Simulation summary

strontium gallium sulfide (SrGa2S4) [I422, #97]; DFT (r2SCAN); constant-volume heat capacity (Cv, 50 K) 46.2 J/(mol K); constant-volume heat capacity (Cv, 100 K) 94.5 J/(mol K); constant-volume heat capacity (Cv, 200 K) 141.4 J/(mol K); constant-volume heat capacity (Cv, 298 K) 157.5 J/(mol K); constant-volume heat capacity (Cv, 600 K) 170.1 J/(mol K); constant-volume heat capacity (Cv, 1000 K) 172.9 J/(mol K)
YAl<sub>2</sub>Ge<sub>2</sub> [P-3m1, #164]; DFT (r2SCAN); constant-volume heat capacity (Cv, 50 K) 30.0 J/(mol K); constant-volume heat capacity (Cv, 100 K) 70.5 J/(mol K); constant-volume heat capacity (Cv, 200 K) 105.0 J/(mol K); constant-volume heat capacity (Cv, 298 K) 115.0 J/(mol K); constant-volume heat capacity (Cv, 600 K) 122.0 J/(mol K); constant-volume heat capacity (Cv, 1000 K) 124.0 J/(mol K)
MgAl<sub>2</sub>Te<sub>4</sub> [I-4, #82]; r2SCAN+rVV10; constant-volume heat capacity (Cv, 50 K) 67.2 J/(mol K); constant-volume heat capacity (Cv, 100 K) 109.9 J/(mol K); constant-volume heat capacity (Cv, 200 K) 149.8 J/(mol K); constant-volume heat capacity (Cv, 298 K) 162.4 J/(mol K); constant-volume heat capacity (Cv, 600 K) 171.5 J/(mol K); constant-volume heat capacity (Cv, 1000 K) 173.6 J/(mol K)
Ba<sub>2</sub>SrO<sub>3</sub> [P-3m1, #164]; DFT (r2SCAN); constant-volume heat capacity (Cv, 50 K) 43.8 J/(mol K); constant-volume heat capacity (Cv, 100 K) 91.8 J/(mol K); constant-volume heat capacity (Cv, 200 K) 127.8 J/(mol K); constant-volume heat capacity (Cv, 298 K) 138.6 J/(mol K); constant-volume heat capacity (Cv, 600 K) 147.0 J/(mol K); constant-volume heat capacity (Cv, 1000 K) 148.8 J/(mol K)
ordered Sn<sub>0.25</sub>Ge<sub>0.75</sub>O<sub>2</sub> [Immm, #71]; DFT (r2SCAN); constant-volume heat capacity (Cv, 50 K) 4.2 J/(mol K); constant-volume heat capacity (Cv, 100 K) 16.5 J/(mol K); constant-volume heat capacity (Cv, 200 K) 38.7 J/(mol K); constant-volume heat capacity (Cv, 298 K) 52.2 J/(mol K); constant-volume heat capacity (Cv, 600 K) 67.5 J/(mol K); constant-volume heat capacity (Cv, 1000 K) 72.0 J/(mol K)
Zr<sub>3</sub>Al<sub>2</sub> [P4<sub>2</sub>/mnm, #136]; DFT (r2SCAN); constant-volume heat capacity (Cv, 50 K) 30.5 J/(mol K); constant-volume heat capacity (Cv, 100 K) 70.5 J/(mol K); constant-volume heat capacity (Cv, 200 K) 104.5 J/(mol K); constant-volume heat capacity (Cv, 298 K) 114.5 J/(mol K); constant-volume heat capacity (Cv, 600 K) 122.0 J/(mol K); constant-volume heat capacity (Cv, 1000 K) 123.5 J/(mol K)
SrMn<sub>2</sub>(PO<sub>4</sub>)<sub>2</sub> [R-3, #148]; r2SCAN+U; constant-volume heat capacity (Cv, 50 K) 43 J/(mol K); constant-volume heat capacity (Cv, 100 K) 105 J/(mol K); constant-volume heat capacity (Cv, 200 K) 181 J/(mol K); constant-volume heat capacity (Cv, 298 K) 225 J/(mol K); constant-volume heat capacity (Cv, 600 K) 286 J/(mol K); constant-volume heat capacity (Cv, 1000 K) 309 J/(mol K)
monocalcium gallate (CaGa2O4) [Pna2<sub>1</sub>, #33]; DFT (r2SCAN); constant-volume heat capacity (Cv, 50 K) 21.7 J/(mol K); constant-volume heat capacity (Cv, 100 K) 58.8 J/(mol K); constant-volume heat capacity (Cv, 200 K) 106.4 J/(mol K); constant-volume heat capacity (Cv, 298 K) 132.3 J/(mol K); constant-volume heat capacity (Cv, 600 K) 161.0 J/(mol K); constant-volume heat capacity (Cv, 1000 K) 169.4 J/(mol K)